Crystal  Method  Volume of the conventional unit cell (Z = 4) [Å³]  Volume per atom [Å³]
olivine Cd2GeO4  r2SCAN meta-GGA  385.8  13.78